{"compound": "In₂IrSm", "space_group": "Cmcm", "method": "r²SCAN", "unit-cell volume [Å³]": 357.6, "number of atoms in the cell": 16}